Computed values

crystal	space group	method	remark	result
tetragonal Cu4NaSe3	P4/mmm	GGA-PBE	-	unit cell volume 152.1 Å³; number of atoms in the cell 8
rhombohedral AgCu2Sr3As3	R32	r²SCAN+D3(BJ)	-	unit cell volume (hexagonal axes, 27 atoms) 618.4 Å³
B2 MoW	-	MS2	-	unit cell volume 31.09 Å³; number of atoms in the cell 2; volume per atom 15.55 Å³
Mg5Sn4Bi	P4/mmm	r²SCAN	-	unit cell volume (Z = 1) 241.2 Å³; volume per atom 24.12 Å³
LiCuHgSiS4	I-4	HSE	-	unit cell volume (16 atoms) 319.5 Å³
Mo2S3	P21/m	GFN1-xTB (tight binding)	doubtful: it relaxed to a cell whose proportions differ from the given one's by over 8%	unit cell volume 187.6 Å³; number of atoms in the cell 10
cubic AlNiMnTi	F-43m	OFR2	-	unit cell volume 196.8 Å³; number of formula units Z 4
tetragonal Al6PdCa	P4/mmm	r²SCAN+rVV10+SOC	-	unit cell volume 153.4 Å³; number of atoms in the cell 8